Simulation summary

orthorhombic CrF6Ti (Imma, #74)
functional: r2SCAN+U
total magnetic moment: 4.0 μB per formula unit

RuSbTe<sub>4</sub> (C2/m, #12)
functional: r2SCAN+rVV10
total magnetic moment: 0.00 μB per formula unit

Rb<sub>2</sub>KMnF<sub>5</sub> (P4/mbm, #127)
functional: PBE+U
remark: another spin order may be lower
total magnetic moment: 5.00 μB per formula unit

MnCoAs (F-43m, #216)
functional: PBE
total magnetic moment: 3.0 μB per formula unit

BaPt3P (P4mm)
functional: PBEsol
total magnetic moment: 0.00 μB per formula unit

Sr<sub>4</sub>CuRu<sub>3</sub>O<sub>12</sub> (I4/mmm, #139)
functional: r2SCAN+U
total magnetic moment: 0.00 μB per formula unit

Ti<sub>4</sub>SiC<sub>3</sub> (P6<sub>3</sub>/mmc, #194)
functional: r2SCAN
total magnetic moment: 0.00 μB per formula unit

Tl<sub>2</sub>RaGeTe<sub>4</sub> (P2<sub>1</sub>/c, #14)
functional: r2SCAN
total magnetic moment: 0.00 μB per formula unit

YAlB<sub>4</sub> (Cmmm, #65)
functional: r2SCAN
total magnetic moment: 0.00 μB per formula unit

NaHf<sub>2</sub>SnB<sub>3</sub> (P-6m2, #187)
functional: r2SCAN
total magnetic moment: 0.00 μB per formula unit

tetragonal In2PaPd9 (P4/mmm, #123)
functional: r2SCAN
total magnetic moment: 0.00 μB per formula unit

Ag<sub>11</sub>V<sub>12</sub>O<sub>36</sub> (C2, #5)
functional: r2SCAN
remark: the magnetic order is undecided
total magnetic moment: 0.88 μB per formula unit

FeCoSi (P-62m, #189)
functional: PBEsol
total magnetic moment: 2.71 μB per formula unit

Li<sub>2</sub>VAlO<sub>4</sub> (P2/m, #10)
functional: PBE
remark: another spin order may be lower
total magnetic moment: 2.0 μB per formula unit

Ca2MgN (R-3m)
functional: r2SCAN+rVV10
total magnetic moment: 0.00 μB per formula unit

5H-BaIrO<sub>3</sub> (C2/m, #12)
functional: r2SCAN
total magnetic moment: 0.98 μB per formula unit

CoU<sub>2</sub>S<sub>5</sub> (C2/c, #15)
functional: r2SCAN
total magnetic moment: 5.00 μB per formula unit

Cu<sub>12</sub>MgAl<sub>3</sub>S<sub>15</sub>Cl (R3m, #160)
functional: r2SCAN
total magnetic moment: 0.00 μB per formula unit

In<sub>4</sub>Se<sub>3</sub> (Pnnm, #58)
functional: r2SCAN+rVV10
total magnetic moment: 0.00 μB per formula unit

Sc<sub>2</sub>AlSi (Amm2, #38)
functional: r2SCAN
total magnetic moment: 0.00 μB per formula unit

double perovskite Cs<sub>2</sub>KTbCl<sub>6</sub>
functional: PBEsol+SOC
remark: other calculations of this phase find no net moment
total magnetic moment: 5.94 μB per formula unit

IrPt<sub>2</sub> (P6<sub>3</sub>/mmc, #194)
functional: r2SCAN
total magnetic moment: 0.00 μB per formula unit

Cu<sub>2</sub>InBSe<sub>4</sub> (I-4, #82)
functional: r2SCANh
total magnetic moment: 0.00 μB per formula unit

CoPt2Ni (Pmm2)
functional: LDA
remark: another spin order may be lower
total magnetic moment: 3.22 μB per formula unit

C<sub>2</sub>H<sub>5</sub>CuO<sub>4</sub>P (P2<sub>1</sub>/c, #14)
functional: r2SCAN+rVV10
total magnetic moment: 0.00 μB per formula unit

Sc<sub>2</sub>CoIn (Cmmm, #65)
functional: LDA
total magnetic moment: 0.40 μB per formula unit

Tl<sub>2</sub>SiS<sub>3</sub> (P-1, #2)
functional: PBE
total magnetic moment: 0.00 μB per formula unit

Hg<sub>2</sub>GeSe<sub>4</sub> (I-4, #82)
functional: r2SCAN+rVV10
total magnetic moment: 0.00 μB per formula unit

Ra3TeF4 (P4/mmm)
functional: r2SCANh
total magnetic moment: 0.00 μB per formula unit

Eu<sub>2</sub>Ni<sub>2</sub>In (P4/mbm, #127)
functional: PBE+U
remark: another spin order may be lower
total magnetic moment: 14.05 μB per formula unit

RuMo2Se4 (P-1)
functional: PBEsol
total magnetic moment: 0.00 μB per formula unit

CsTl<sub>2</sub>Bi<sub>3</sub>Te<sub>6</sub> (P-3m1, #164)
functional: r2SCAN+rVV10
total magnetic moment: 0.00 μB per formula unit